When orthorhombic Y5Sn2Ge2 (Cmce) is calculated with r2SCAN meta-GGA, the ⟨q_Bader⟩(Y) is 1.59 e, the ⟨q_Bader⟩(Sn) is -1.94 e and the ⟨q_Bader⟩(Ge) is -2.03 e.
When cubic Ba2LaAsO6 (Fm-3m) is calculated with r2SCAN meta-GGA, the ⟨q_Bader⟩(Ba) is 1.58 e, the ⟨q_Bader⟩(La) is 2.07 e, the ⟨q_Bader⟩(As) is 2.83 e and the ⟨q_Bader⟩(O) is -1.34 e.
We ran r2SCAN meta-GGA on cubic Pt2Ga2O7 (Fd-3m) and found that its ⟨q_Bader⟩(Pt) is 1.66 e, its ⟨q_Bader⟩(Ga) is 1.94 e and its ⟨q_Bader⟩(O) is -1.03 e.
When BaPt2Al (R-3m) is calculated with r2SCAN meta-GGA, the ⟨q_Bader⟩(Ba) is 1.30 e, the ⟨q_Bader⟩(Pt) is -1.60 e and the ⟨q_Bader⟩(Al) is 1.90 e.
We ran r²SCAN+rVV10 on triclinic C17H15NO4 (P1) and found that its ⟨q_Bader⟩(C) is 0.08 e, its ⟨q_Bader⟩(H) is 0.11 e, its ⟨q_Bader⟩(O) is -0.84 e and its ⟨q_Bader⟩(N) is 0.34 e.
When monoclinic YCuF5 (C2/c) is calculated with r²SCAN+U, the ⟨q_Bader⟩(Y) is 2.42 e, the ⟨q_Bader⟩(Cu) is 1.48 e and the ⟨q_Bader⟩(F) is -0.78 e.
When wurtzite GaSb (P63mc) is calculated with r²SCAN+rVV10, the ⟨q_Bader⟩(Ga) is 0.38 e and the ⟨q_Bader⟩(Sb) is -0.38 e.
We ran r2SCAN meta-GGA on trigonal Sc2Pt3In (P-3m1) and found that its ⟨q_Bader⟩(Sc) is 1.69 e, its ⟨q_Bader⟩(Pt) is -1.36 e and its ⟨q_Bader⟩(In) is 0.69 e.
We ran r²SCAN+rVV10 on monoclinic TeAt3 (C2/m) and found that its ⟨q_Bader⟩(Te) is 0.15 e and its ⟨q_Bader⟩(At) is -0.05 e.
We ran r²SCAN+rVV10 on hexagonal SrCuSb (P63/mmc) and found that its ⟨q_Bader⟩(Sr) is 1.42 e, its ⟨q_Bader⟩(Cu) is -0.27 e and its ⟨q_Bader⟩(Sb) is -1.15 e.
When Sb8Te9 (R-3m) is calculated with r²SCAN+rVV10, the ⟨q_Bader⟩(Sb) is 0.45 e and the ⟨q_Bader⟩(Te) is -0.40 e.
When 1T-ZrTe2 (P-3m1) is calculated with r²SCAN+rVV10, the ⟨q_Bader⟩(Zr) is 1.76 e and the ⟨q_Bader⟩(Te) is -0.88 e.
We ran r2SCAN meta-GGA on monoclinic Li3AgPu2Se6 (C2/m) and found that its ⟨q_Bader⟩(Li) is 0.91 e, its ⟨q_Bader⟩(Ag) is 0.43 e, its ⟨q_Bader⟩(Pu) is 1.82 e and its ⟨q_Bader⟩(Se) is -1.13 e.
We ran r2SCAN meta-GGA on tetragonal LaTaAsO (P4/nmm) and found that its ⟨q_Bader⟩(La) is 1.99 e, its ⟨q_Bader⟩(Ta) is 0.75 e, its ⟨q_Bader⟩(As) is -1.40 e and its ⟨q_Bader⟩(O) is -1.34 e.
We ran r²SCAN+rVV10 on trigonal ordered Cs1.5Rb0.5SeO3 (P-3m1) and found that its ⟨q_Bader⟩(Cs) is 0.86 e, its ⟨q_Bader⟩(Rb) is 0.88 e, its ⟨q_Bader⟩(Se) is 1.92 e and its ⟨q_Bader⟩(O) is -1.22 e.
We ran r2SCAN meta-GGA on monoclinic GdBi4O8 (Cm) and found that its ⟨q_Bader⟩(Gd) is 2.18 e, its ⟨q_Bader⟩(Bi) is 1.97 e and its ⟨q_Bader⟩(O) is -1.26 e.
We ran r2SCAN meta-GGA on YNb2Ru5B2 (Cmmm) and found that its ⟨q_Bader⟩(Y) is 1.62 e, its ⟨q_Bader⟩(Nb) is 1.31 e, its ⟨q_Bader⟩(Ru) is -0.71 e and its ⟨q_Bader⟩(B) is -0.33 e.
When orthorhombic C11H6As2Fe3O9 (Cmc21) is calculated with r²SCAN+rVV10, the ⟨q_Bader⟩(Fe) is 0.64 e, the ⟨q_Bader⟩(H) is 0.08 e, the ⟨q_Bader⟩(C) is 0.73 e, the ⟨q_Bader⟩(As) is 0.18 e and the ⟨q_Bader⟩(O) is -1.20 e.
When orthorhombic Ni12AlB5 (Immm) is calculated with r2SCAN meta-GGA, the ⟨q_Bader⟩(Ni) is -0.09 e, the ⟨q_Bader⟩(Al) is 2.03 e and the ⟨q_Bader⟩(B) is -0.18 e.
We ran r2SCAN meta-GGA on hexagonal CsC6 (P63/mmc) and found that its ⟨q_Bader⟩(Cs) is 0.67 e and its ⟨q_Bader⟩(C) is -0.11 e.
When trigonal CaYPd2Ga2 (P-3m1) is calculated with r2SCAN meta-GGA, the ⟨q_Bader⟩(Ca) is 1.42 e, the ⟨q_Bader⟩(Y) is 1.72 e, the ⟨q_Bader⟩(Pd) is -1.29 e and the ⟨q_Bader⟩(Ga) is -0.28 e.
We ran r²SCAN+U on rhombohedral SrBiMnFeO6 (R3) and found that its ⟨q_Bader⟩(Sr) is 1.63 e, its ⟨q_Bader⟩(Bi) is 1.95 e, its ⟨q_Bader⟩(Mn) is 1.99 e, its ⟨q_Bader⟩(Fe) is 1.94 e and its ⟨q_Bader⟩(O) is -1.25 e.
When tetragonal LaOS (I4/mmm) is calculated with r2SCAN meta-GGA, the ⟨q_Bader⟩(La) is 2.07 e, the ⟨q_Bader⟩(O) is -1.34 e and the ⟨q_Bader⟩(S) is -0.74 e.
When Ba4Ge3S9Cl2 (P63) is calculated with r²SCAN+rVV10, the ⟨q_Bader⟩(Ba) is 1.56 e, the ⟨q_Bader⟩(Ge) is 1.40 e, the ⟨q_Bader⟩(S) is -0.98 e and the ⟨q_Bader⟩(Cl) is -0.81 e.
We ran r2SCAN meta-GGA on Ba2AgAu2 (Immm) and found that its ⟨q_Bader⟩(Ba) is 1.24 e, its ⟨q_Bader⟩(Ag) is -0.43 e and its ⟨q_Bader⟩(Au) is -1.02 e.
When monoclinic Ca2RhSb2 (C2/m) is calculated with r²SCAN+rVV10, the ⟨q_Bader⟩(Ca) is 1.37 e, the ⟨q_Bader⟩(Rh) is -1.06 e and the ⟨q_Bader⟩(Sb) is -0.84 e.
We ran r²SCAN+U on orthorhombic RaMn2O3 (Immm) and found that its ⟨q_Bader⟩(Ra) is 1.54 e, its ⟨q_Bader⟩(Mn) is 1.43 e and its ⟨q_Bader⟩(O) is -1.47 e.
We ran r²SCAN+rVV10 on monoclinic CrMo2Te2Se4 (Pc) and found that its ⟨q_Bader⟩(Cr) is 0.84 e, its ⟨q_Bader⟩(Mo) is 1.08 e, its ⟨q_Bader⟩(Te) is -0.41 e and its ⟨q_Bader⟩(Se) is -0.55 e.
When tetragonal Fr2MgF4 (I4/mmm) is calculated with r2SCAN meta-GGA, the ⟨q_Bader⟩(Fr) is 0.91 e, the ⟨q_Bader⟩(Mg) is 1.80 e and the ⟨q_Bader⟩(F) is -0.91 e.
We ran r2SCAN meta-GGA on hexagonal CaPdGa (P-62m) and found that its ⟨q_Bader⟩(Ca) is 1.35 e, its ⟨q_Bader⟩(Pd) is -1.23 e and its ⟨q_Bader⟩(Ga) is -0.12 e.
When orthorhombic WCr (Imma) is calculated with r2SCAN meta-GGA, the ⟨q_Bader⟩(W) is -0.30 e and the ⟨q_Bader⟩(Cr) is 0.30 e.
We ran r2SCAN meta-GGA on PdGe2 (Fm-3m) and found that its ⟨q_Bader⟩(Pd) is -0.60 e and its ⟨q_Bader⟩(Ge) is 0.30 e.